First-principles data

According to SevenNet-0 (machine-learned potential), Y3Cu4Ge4 (yttrium copper germanide) in Immm has a unit cell volume of 391.6 Å³ and a number of atoms in the cell of 22.
According to LDA, GeN4Sn2 in I-42d has a unit cell volume of 364.3 Å³ and a number of atoms in the cell of 28.
According to HSE12s+SOC, intermetallic CaHfGa in P4/nmm has a cell volume (6 atoms) of 155.6 Å³.
According to r2SCAN+rVV10, LiPaTiSe4 (lithium protactinium titanium selenide) in Imma has a unit cell volume (Z = 4) of 684.3 Å³.
At the r2SCAN+rVV10 level, YPd2Si2 (yttrium palladium silicide) in I4/mmm shows a unit-cell volume of 168.1 Å³ and a number of atoms in the cell of 10.
At the HSE06 level, intermetallic Ir2InCd in P4/mmm shows a unit cell volume of 66.01 Å³, a number of formula units Z of 1 and a volume per atom of 16.50 Å³.
At the HSE03 level, BaLaZn2Ge2 (barium lanthanum zinc germanide) in P-3m1 shows a cell volume of 153.4 Å³, a number of atoms in the cell of 6 and a volume per atom of 25.57 Å³.
At the r2SCAN+rVV10 level, F14Hg9O2 in P-3 shows a unit cell volume of 378.8 Å³, a number of formula units Z of 1 and a volume per atom of 15.15 Å³.
At the PBE level, beta-Si2Sr in I4_1/amd shows a volume of the unit cell (12 atoms) of 275.1 Å³.
According to PBEsol, HfTiN2 (hafnium titanium nitride) in P4/mmm has a unit cell volume of 41.84 Å³ and a number of formula units Z of 1.
At the r2SCAN level, CoInSb in F-43m shows a unit cell volume of 232.3 Å³, a number of formula units Z of 4 and a volume per atom of 19.36 Å³.
At the r2SCAN+U level, monoclinic LiO12P3V2 shows a unit cell volume of 833.0 Å³, a number of atoms in the cell of 72 and a volume per atom of 11.57 Å³.
According to r2SCAN+rVV10, BiOS in I4/mmm has a cell volume (12 atoms) of 223.9 Å³.
According to PBE, SrBiF5 (strontium bismuth fluoride) in C2/c has a unit-cell volume of 423.6 Å³ and a number of atoms in the cell of 28.
At the LDA level, intermetallic AuBi3 in P4/mmm shows a unit-cell volume of 116.9 Å³ and a number of formula units Z of 1.
At the PBEsol level, intermetallic Zr3Pt2Ni in P2_1/m shows a cell volume of 214.7 Å³ and a number of atoms in the cell of 12.
At the LDA level, Ca2Mg3CdSb4 in Cm shows a unit cell volume (20 atoms) of 532.7 Å³ and a volume per atom of 26.63 Å³.
At the HSE06 level, O3Ra4S in C2/m shows a unit-cell volume (Z = 2) of 437.4 Å³ and a volume per atom of 27.34 Å³.
According to r2SCANh, MgSe in P42/mnm has a unit-cell volume of 218.7 Å³, a number of atoms in the cell of 8 and a volume per atom of 27.34 Å³.
According to r2SCAN, CuSi2 (copper silicide) in Cmcm has a unit-cell volume (12 atoms) of 202.8 Å³.
At the HSE06 level, Ag2CuGeS4 in I-4 shows a volume of the conventional unit cell of 336.0 Å³ and a number of atoms in the cell of 16.
According to r2SCAN+U+rVV10, tetragonal spinel Cr2CuO4 has a conventional cell volume of 282.8 Å³ and a number of formula units Z of 4.
At the GFN1-xTB (tight binding) level, TiNbS (titanium niobium sulfide) in P4/nmm (remark: doubtful: it relaxed to a cell whose proportions differ from the given one's by over 8%) shows a conventional cell volume of 93.26 Å³ and a number of atoms in the cell of 6.
According to vdW-DF-cx, Bi3Ge2Mg2P in C2 has a unit-cell volume (Z = 2) of 500.3 Å³.
According to r2SCAN+rVV10, Bi4IO16Ta3 in P1 has a unit cell volume (24 atoms) of 332.6 Å³ and a volume per atom of 13.86 Å³.
According to r2SCAN+rVV10, Sc8Te3 (scandium telluride) in C2/m has a conventional cell volume of 2094 Å³ and a number of atoms in the cell of 88.
According to r2SCAN+rVV10, MgSb4Se7 in P-3m1 has a cell volume V of 314.0 Å³, a number of formula units Z of 1 and a volume per atom of 26.17 Å³.
At the PBEsol level, B2 CaTl shows a cell volume V (2 atoms) of 55.89 Å³.
According to PET-MAD-S 1.6 (machine-learned potential), Na2NBr in P-6m2 has a cell volume (8 atoms) of 169.9 Å³.
According to SevenNet-0 (machine-learned potential), MgCdO2 in I-42d has a volume of the unit cell (16 atoms) of 231.9 Å³.
At the PBE level, HfZrN2 (hafnium zirconium nitride) in C2/m shows a unit cell volume of 190.4 Å³ and a number of formula units Z of 4.
According to r2SCAN+SOC, intermetallic Ta2W2Mo in R-3m has a cell volume V (hexagonal axes) of 247.9 Å³ and a number of atoms in the cell of 15.